According to r²SCAN+rVV10, tetragonal Mn2PtSn has an E_f of -0.4 eV per atom.
At the r²SCAN+U level, Rb3NiPd2F9 (P4/mmm, no. 123) shows an E_f of -2.3 eV per atom.
According to r2SCAN, IrAu4Zn5 (P4/mmm, no. 123) has an E_f of -0.2 eV per atom.
According to r2SCAN, Be3P4O13 (P1, no. 1) has an E_f of -2.5 eV per atom.
At the PBE level, HgZnSSe (R3m) shows an E_f of -0.4 eV per atom.
At the PBE level, Ge2BiAsTe5 (P3m1) (P3m1 order with 10% unlike pairs) (remark: doubtful: it includes the strain energy of another functional's geometry) shows an E_f of -0.1 eV per atom.
According to r2SCAN, Tl3ScCl6 (Fm-3m) has an E_f of -1.6 eV per atom.
At the PBE level, K2MgIrO6 (Fm-3m) shows an E_f of -1.3 eV per atom.
According to r2SCAN, KH2PO3S (Cm, no. 8) has an E_f of -1.6 eV per atom.
According to PBE, YbAg3 (Pm-3m) has an E_f of -0.1 eV per atom.
According to r2SCAN, La2CuBr (R-3m, no. 166) (spin-paired calculation) has an E_f of -0.8 eV per atom.
According to r²SCAN+D4, CdAs (Pbca, no. 61) has an E_f of -0.2 eV per atom.
At the LAK level, InBPSb (P3m1) shows an E_f of 0.0 eV per atom.
At the r²SCAN+D4 level, MoNCl (Pmmn, no. 59) shows an E_f of -0.8 eV per atom.
At the r2SCAN level, Li5BeZnGe2 (P3m1) shows an E_f of -0.3 eV per atom.
At the r2SCAN level, MoSiC2 (P-4m2, no. 115) shows an E_f of 0.2 eV per atom.